Calculated properties

## LuCoH3 (space group Cmcm)
r2SCAN results
average spin moment ms per Co site including the moments it induces: 0.86 Bohr magnetons

## Cs₂WOF₅ (space group I4mm)
r2SCAN+U results
average spin moment ms per W site including the moments it induces: 1 Bohr magnetons

## AgMnTeO₆ (space group P3̄1c)
r2SCAN results
average spin moment ms per Mn site including the moments it induces: 1.99 Bohr magnetons

## Y2Fe3Al14 (space group P63/mmc)
r2SCAN results
average spin moment ms per Fe site including the moments it induces: 0.27 Bohr magnetons

## Bi2CrSe4Cl (space group C2/m)
r2SCAN+rVV10 results
average spin moment ms per Cr site including the moments it induces: 3 Bohr magnetons

## Pd₂Pt (space group P3̄m1)
r2SCAN results
average spin moment ms per Pd site including the moments it induces: 0.37 Bohr magnetons
average spin moment ms per Pt site including the moments it induces: 0.30 Bohr magnetons

## MnSnO3 (space group R3c)
r2SCAN+U results
average spin moment ms per Mn site including the moments it induces: 5 Bohr magnetons

## KMn(CO3)F (space group P-6c2)
r2SCAN+U results
average spin moment ms per Mn site including the moments it induces: 5 Bohr magnetons

## Ba₂MnTaO₆ (space group C2/c)
r2SCAN+U results
average spin moment ms per Mn site including the moments it induces: 4 Bohr magnetons

## ZnScVO₄ (space group C2/m)
r2SCAN+U results
average spin moment ms per V site including the moments it induces: 2 Bohr magnetons

## CuCo₂FeCr₈S₁₆ (space group R3m)
r2SCAN results
average spin moment ms per Fe site including the moments it induces: 4.33 Bohr magnetons

## Ba₃Mn₂PtO₉ (space group R3̄m)
r2SCAN results
average spin moment ms per Mn site including the moments it induces: 2.9 Bohr magnetons

## Cs₂TcBrCl₅ (space group I4mm)
r2SCAN+rVV10 results
average spin moment ms per Tc site including the moments it induces: 3 Bohr magnetons

## Ca₂FeIrO₆ double perovskite
r2SCAN+U results
remark: Some of its fitted couplings may be false, so none of these values can be relied on
average spin moment ms per Fe site including the moments it induces: 5 Bohr magnetons
average spin moment ms per Ir site including the moments it induces: 2 Bohr magnetons

## AgMnS₂ (space group P1̄)
r2SCAN results
average spin moment ms per Mn site including the moments it induces: 3.92 Bohr magnetons

## KOsH₂Cl₈ (space group P1̄)
r2SCAN+rVV10 results
average spin moment ms per Os site including the moments it induces: 3 Bohr magnetons